Simulation summary

We ran r2SCAN on AlPt$_{4}$Mg$_{2}$Y [R$\bar{3}$m] and found that its mean Bader charge (Y) is 1.81 e, its mean Bader charge (Mg) is 1.61 e, its mean Bader charge (Pt) is -1.79 e and its mean Bader charge (Al) is 2.12 e.